First-principles data

| Compound | Method | Remark | Result |
|---|---|---|---|
| orthorhombic TiGe₂(001) on rhombohedral Ga₂O₃(0001), fit 2 | r2SCAN+rVV10 | this method failed a lab check: work of separation | interface separation energy 1.51 J/m² |
| hexagonal Cr₂AlC(0001) on hexagonal CdS(0001)A | r2SCAN+rVV10 | this method failed a lab check: work of separation | interface separation energy 2.54 J/m² |
| P4/mmm BaNb4O6(001) on Fddd TiSi2(010) | r2SCAN+rVV10 | - | interface separation energy 1.35 J/m²; shortest film–substrate distance 2.06 angstrom; work function difference (BaNb₄O₆ minus TiSi₂) -1.46 eV |
| pyrochlore Bi₂Ru₂O₇(100) on tetragonal CaHCl(001) | r2SCAN+rVV10 | this method failed a lab check: work of separation | interface separation energy 0.245 J/m² |
| tetragonal ZrSiS(001) on cubic GaP(100) | r2SCAN+rVV10 | this method failed a lab check: work of separation | interface separation energy 0.324 J/m² |
| monoclinic CuAl(001) on fcc Ni(111) | r2SCAN+rVV10 | - | interface separation energy 3.58 J/m²; shortest film–substrate distance 2.39 angstrom; work function difference (CuAl minus Ni) -0.49 eV |
| orthorhombic Mo₂C(010) on cubic CoSi(111) | r2SCAN+rVV10 | - | interface separation energy 4.40 J/m²; shortest film–substrate distance 1.89 angstrom; work function difference (Mo₂C minus CoSi) -0.65 eV |
| rhombohedral GeTe(112̄0) on trigonal CaSb₂O₆(101̄1) | r2SCAN+rVV10 | - | interface separation energy 0.51 J/m²; shortest film–substrate distance 1.81 angstrom; dipole-induced potential shift at the interface -0.73 eV |
| cubic BaO(100) on cubic GaAs(100), fit 2 | r2SCAN+rVV10 | - | interface separation energy 1.19 J/m²; shortest film–substrate distance 1.91 angstrom; dipole-induced potential shift at the interface -2.77 eV |
| bcc Mo(111) on orthorhombic Sr₃P₄(010) | r2SCAN+rVV10 | this method failed a lab check: work of separation | interface separation energy 2.39 J/m² |
| hexagonal Co(0001) on orthorhombic PbCl₂(001) | r2SCAN+rVV10 | this method failed a lab check: work of separation | interface separation energy 0.811 J/m² |
| cubic PbTiO₃(100) on thortveitite-type In₂Si₂O₇(110) | r2SCAN+rVV10 | - | interface separation energy 1.34 J/m²; shortest film–substrate distance 2.06 angstrom |
| Fm-3m Ca(111) on Fddd RuGa2(001) | r2SCAN+rVV10 | this method failed a lab check: work of separation | interface separation energy 2.09 J/m² |
| Re(0001)/AlN(101̄0) | r2SCAN+rVV10 | this method failed its lab check | work of interfacial separation per unit area 2.68 J/m²; Wad (capped at 2γ_metal) 2.68 J/m²; wetting angle 100 deg |
| β-Ta₂N(112̄1̄) on tetragonal MnO₂(100) | r2SCAN+rVV10 | this method failed a lab check: work of separation | interface separation energy 4.55 J/m² |
| CrB-type TaB(010) on orthorhombic InGaN₂(010) [wurtzite (10-10)] | r2SCAN+rVV10 | this method failed a lab check: work of separation | interface separation energy 3.68 J/m² |
| cubic ScNiSb(110) on orthorhombic Y₃TaO₇(100) | r2SCAN+rVV10 | - | interface separation energy 1.37 J/m²; shortest film–substrate distance 1.97 angstrom; dipole-induced potential shift at the interface 2.31 eV |
| rhombohedral RbHoSe₂(101̄4) on cubic GaSb(110) | r2SCAN+rVV10 | - | interface separation energy 0.43 J/m²; shortest film–substrate distance 2.54 angstrom; dipole-induced potential shift at the interface -1.15 eV |
| tetragonal NbAs(103) on rhombohedral KNdS₂(101̄4) | r2SCAN+rVV10 | this method failed a lab check: work of separation | interface separation energy 0.57 J/m² |
| tetragonal Ti₅Si₄(101) on cubic antiperovskite Ca₃PN(110) | r2SCAN+rVV10 | this method failed a lab check: work of separation | interface separation energy 1.60 J/m² |
| L10 NbIr(110) on tetragonal Co₂B(101) | r2SCAN+rVV10 | - | interface separation energy 5.07 J/m²; shortest film–substrate distance 2.15 angstrom; work function difference (NbIr minus Co₂B) 0.160 eV |
| tetragonal AgAlSe₂(103) on tetragonal CuInSe₂(103), fit 2 | r2SCAN+rVV10 | - | interface separation work (W_sep) 1.45 J/m²; shortest cross-interface distance d_min 2.40 angstrom; dipole-induced energy shift at the interface 0.57 eV |
| hexagonal CdS(101̄0) on tetragonal TlInTe₂(110) | r2SCAN+rVV10 | - | interface separation energy 0.298 J/m²; shortest film–substrate distance 2.94 angstrom; dipole-induced potential shift at the interface 0.709 eV |
| P63mc CdS(11-20) on R-3m RbLaO2(0001) | r2SCAN+rVV10 | - | interface separation energy 0.234 J/m²; shortest film–substrate distance 3.51 angstrom; dipole-induced potential shift at the interface 2.27 eV |
| R-3m MgAl2Se4(0001) on P63/mmc MoTe2(0001) | r2SCAN+rVV10 | - | interface separation energy 0.229 J/m²; shortest film–substrate distance 3.76 angstrom; dipole-induced potential shift at the interface -0.0541 eV |
| tetragonal MoO₂(100) on CrB-type TaB(010), fit 2 | r2SCAN+rVV10 | - | interface separation energy 3.90 J/m²; shortest film–substrate distance 2.00 angstrom; work function difference (MoO₂ minus TaB) 1.88 eV |
| M-LiTa₃O₈(110) on orthorhombic Y₃TaO₇(100) | r2SCAN+rVV10 | - | interface separation energy 1.73 J/m²; shortest film–substrate distance 1.86 angstrom; dipole-induced potential shift at the interface 2.47 eV |
| cubic NaBr(100) on rhombohedral GaF₃(101̄4) | r2SCAN+rVV10 | - | interface separation energy 0.540 J/m²; shortest film–substrate distance 2.17 angstrom; dipole-induced potential shift at the interface -2.08 eV |
| Tl(0001)/Sc-terminated ScB₂(112̄1) | r2SCAN+rVV10 | - | work of interfacial separation per unit area 1.26 J/m²; Wad (capped at 2γ_metal) 0.94 J/m²; wetting angle 0 deg; interfacial spacing d 1.99 angstrom |
| rhombohedral Bi₄Se₃(0001) on hexagonal Sr₃GaN₃(0001) | r2SCAN+rVV10 | this method failed a lab check: work of separation | interface separation energy 0.61 J/m² |
| cuprite Cu₂O(111) on rhombohedral Al₄C₃(0001) | r2SCAN+rVV10 | - | interface separation energy 1.39 J/m²; shortest film–substrate distance 1.87 angstrom; dipole-induced potential shift at the interface 0.781 eV |
| rhombohedral MgCN₂(011̄2) on trigonal Sm₂O₂Se(011̄1) | r2SCAN+rVV10 | - | interface separation energy 0.60 J/m²; shortest film–substrate distance 2.02 angstrom; dipole-induced potential shift at the interface -0.35 eV |